DFT results

r2SCAN+U predicts that Li2FeO3 in Fdd2 has a ρ of 3.82 g/cm3 and a signed distance to the hull of all other phases (positive above) of 2 meV atom⁻¹.
r2SCAN+rVV10 predicts that InGaTeO6 in P312 has a ρ of 6.65 g/cm3, a signed distance to the hull of all other phases (positive above) of 17 meV atom⁻¹ and a cohesive energy per atom of 4.49 eV/atom.
r2SCAN predicts that trigonal dimolybdenum carbide (Mo₂C) in #162 has a ρ of 9.07 g/cm3, a signed distance to the hull of all other phases (positive above) of 19 meV atom⁻¹, a cohesive energy per atom of 6.41 eV/atom and an electronic density of states at the Fermi level N(E_F) of 0.64 per eV per atom. In the lab, Mo2C (phase not stated) shows a density of 9.18 g/cm³ (directly measured density). In the lab, Mo2C (β, hexagonal, P63/mmc) shows a cohesive energy of 7.18 eV per atom (atomization energy from thermochemical data at 298 K).
r2SCAN gives InSbSe2 in R3m a ρ of 5.63 g/cm3 and a cohesive energy per atom of 2.80 eV/atom.
r2SCAN predicts that LaRhBi in Pnma has a ρ of 10.09 g/cm3, a cohesive energy per atom of 4.75 eV/atom and an electronic density of states at the Fermi level N(E_F) of 0.88 per eV per atom.
r2SCAN+U+rVV10 predicts that orthorhombic MnCrBr₄ in #18 has a ρ of 4.49 g/cm3 and a signed distance to the hull of all other phases (positive above) of 39 meV atom⁻¹.
r2SCAN predicts that monoclinic ReMn₃B₄ in #6 has a ρ of 9.13 g/cm3, a signed distance to the hull of all other phases (positive above) of 3 meV atom⁻¹, a cohesive energy per atom of 5.69 eV/atom and an electronic density of states at the Fermi level N(E_F) of 0.31 per eV per atom.
r2SCAN predicts that tetragonal caesium lithium tungstate (CsLiWO₄) in #82 has a ρ of 4.46 g/cm3, a signed distance to the hull of all other phases (positive above) of -25 meV atom⁻¹ and a cohesive energy per atom of 5.51 eV/atom.
r2SCAN predicts that tetragonal Rb₂CrH₄ in #123 has a ρ of 2.48 g/cm3, a signed distance to the hull of all other phases (positive above) of 106 meV atom⁻¹ and a cohesive energy per atom of 2.21 eV/atom.
r2SCAN+U predicts that triclinic Na₄Co₃F₁₂ in #2 has a ρ of 3.59 g/cm3 and a signed distance to the hull of all other phases (positive above) of 14 meV atom⁻¹.
r2SCAN predicts that KNaPt3Cu in R3m has a ρ of 10.94 g/cm3, a cohesive energy per atom of 4.06 eV/atom and an electronic density of states at the Fermi level N(E_F) of 0.40 per eV per atom.
r2SCAN predicts that ThFe5 in P6/mmm has a ρ of 9.27 g/cm3, a signed distance to the hull of all other phases (positive above) of 17 meV atom⁻¹, a cohesive energy per atom of 4.86 eV/atom and an electronic density of states at the Fermi level N(E_F) of 0.70 per eV per atom.
r2SCAN predicts that rhombohedral Cs₂TlAgF₆ in #166 has a ρ of 5.67 g/cm3, a signed distance to the hull of all other phases (positive above) of 40 meV atom⁻¹ and a cohesive energy per atom of 3.44 eV/atom.
r2SCAN predicts that Ca3Pb in Pm-3m has a ρ of 4.24 g/cm3, a signed distance to the hull of all other phases (positive above) of 53 meV atom⁻¹, a cohesive energy per atom of 2.75 eV/atom and an electronic density of states at the Fermi level N(E_F) of 0.07 per eV per atom.
r2SCAN+rVV10 predicts that hexagonal zirconium monobromide (ZrBr) in #187 has a ρ of 5.78 g/cm3, a signed distance to the hull of all other phases (positive above) of 61 meV atom⁻¹, a cohesive energy per atom of 4.85 eV/atom and an electronic density of states at the Fermi level N(E_F) of 0.26 per eV per atom.
r2SCAN+U gives Cs2Mn2O5 in I213 a ρ of 4.10 g/cm3 and an electronic density of states at the Fermi level N(E_F) of 0.08 per eV per atom.
r2SCAN+rVV10 gives P2O5 in Fdd2 a ρ of 2.74 g/cm3, a signed distance to the hull of all other phases (positive above) of 14 meV atom⁻¹ and a cohesive energy per atom of 5.20 eV/atom. In the lab, it shows a density of 2.72 g/cm³ (O-form, orthorhombic). In the lab, P4O10 (amorphous) shows a cohesive energy of 1626.8 kcal/mol, or 5.0389 eV per atom (atomization enthalpy at 298 K, thermochemical enthalpies).
r2SCAN+rVV10 gives CeSbH in P63/mmc a ρ of 7.24 g/cm3, a signed distance to the hull of all other phases (positive above) of 51 meV atom⁻¹ and a cohesive energy per atom of 4.02 eV/atom.
r2SCAN gives hexagonal Mn₃Cu₃SiAs₂ in #189 a ρ of 6.82 g/cm3, a signed distance to the hull of all other phases (positive above) of 57 meV atom⁻¹, a cohesive energy per atom of 3.76 eV/atom and an electronic density of states at the Fermi level N(E_F) of 0.25 per eV per atom.
r2SCAN predicts that MgFe3Co3P4 in P-6m2 has a ρ of 6.51 g/cm3, a signed distance to the hull of all other phases (positive above) of 71 meV atom⁻¹, a cohesive energy per atom of 4.37 eV/atom and an electronic density of states at the Fermi level N(E_F) of 0.48 per eV per atom.
PBEsol predicts that cubic BAs in F-43m (-1.5% biaxial strain in the (001) plane) has a ρ of 5.340 g/cm3, an average distance from each atom to its closest neighbor of 2.054 angstrom, a minimum first-shell coordination distance d_min of B of 2.054 angstrom, a longest B–X distance (X = first-shell neighbor) of 2.054 angstrom and an ε_⊥ (normal to the (001) plane) of 0.788 %. As measured, unstrained BAs (F-43m) has a density of 5.22 g/cm³.
r2SCAN gives hexagonal SrHgSn in #186 a ρ of 7.68 g/cm3, a signed distance to the hull of all other phases (positive above) of -33 meV atom⁻¹, a cohesive energy per atom of 2.48 eV/atom and an electronic density of states at the Fermi level N(E_F) of 0.08 per eV per atom.
r2SCAN+rVV10 predicts that NaReOCl4 in P1 has a ρ of 3.86 g/cm3, a signed distance to the hull of all other phases (positive above) of 92 meV atom⁻¹ and a cohesive energy per atom of 3.82 eV/atom.
r2SCAN+D4 predicts that tetragonal mercury(I) fluoride (HgF) in #139 has a ρ of 10.04 g/cm3 and a signed distance to the hull of all other phases (positive above) of -103 meV atom⁻¹. When it is measured, the density is 8.73 g/cm³.